1. Pt3IrSi2 (#115): AM05 cell volume V (6 atoms) 89.55 Å³
2. Gd2GaGe2 (#127): r²SCAN unit cell volume (10 atoms) 221.4 Å³
3. Ti2RuMoN2 (#44): r²SCAN volume of the conventional unit cell 139.0 Å³, number of formula units Z 2
4. CsCl-type LuCd (#221): r²SCAN unit cell volume 48.36 Å³, number of atoms in the cell 2
5. BaCuBi (P-6m2): vdW-DF2 volume of the unit cell 103.4 Å³, number of formula units Z 1
6. Na2CuAuO4 (#10): r2SCAN+U cell volume (8 atoms) 99.92 Å³
7. ZrRh2Zn (#225): HSE06 cell volume (16 atoms) 244.3 Å³
8. CuAlO2 (copper(I) aluminate) (#156): r2SCAN+D3(BJ)-ATM volume of the conventional unit cell 43.46 Å³, number of atoms in the cell 4
9. TiO (P-62m): PBEsol volume of the conventional unit cell (6 atoms) 60.38 Å³
10. SiSn (#156): LDA cell volume V 258.6 Å³, number of formula units Z 5
11. BaSnSSe (#25): WC unit cell volume (Z = 1) 122.9 Å³
12. USi (Pnma): PBE conventional cell volume 156.8 Å³, number of formula units Z 4